DFT results

compound & space group & theory & result \\
\hline
TaMoC & #12 & the Boltzmann equation for a metal (on r²SCAN's electron-phonon coupling, with PBEsol's spin-orbit correction) & electron λ$_{mfp}$ (300 K, r2SCAN, any SOC correction applied) 8.4 nm; phonon-limited electrical resistivity at 300 K (r2SCAN, including any spin-orbit correction) 18.45 μΩ·cm; 300 K resistivity of 8-nm-wide square nanowires from r2SCAN, corrected for spin-orbit interaction where applicable 29.8 μΩ·cm; Drude relaxation time at 300 K (r2SCAN, with any spin-orbit correction) 13.4 fs; electrical resistivity anisotropy ratio (max/min) 1.59; phonon-limited resistivity along the most conductive direction at 300 K 14.54 μΩ·cm \\
SrAg2 & Imma & phonons alone in r²SCAN, at 300 K & electron λ$_{mfp}$ (300 K, r2SCAN, any SOC correction applied) 19.2 nm; phonon-limited electrical resistivity at 300 K (r2SCAN, including any spin-orbit correction) 10.16 μΩ·cm \\
Pt3Se4 & R-3m & the Boltzmann equation for a metal (on r²SCAN's electron-phonon coupling, with PBEsol's spin-orbit correction) & electron λ$_{mfp}$ (300 K, r2SCAN, any SOC correction applied) 7.1 nm; intrinsic (phonon-limited) resistivity ρ at 300 K 34.90 μΩ·cm; 300 K resistivity of 8-nm-wide square nanowires from r2SCAN, corrected for spin-orbit interaction where applicable 41.5 μΩ·cm; Drude relaxation time at 300 K (r2SCAN, with any spin-orbit correction) 13.2 fs; ratio of worst-direction to best-direction resistivity in r2SCAN, after any SOC correction 5.35; ρ$_{ph}$(300 K) along the best-conducting direction (r2SCAN, SOC-corrected where applicable) 25.44 μΩ·cm \\
PrCuZn & Pnma & phonons alone in r²SCAN, at 300 K & electron λ$_{mfp}$ (300 K, r2SCAN, any SOC correction applied) 3.0 nm; phonon-limited electrical resistivity at 300 K (r2SCAN, including any spin-orbit correction) 74.89 μΩ·cm \\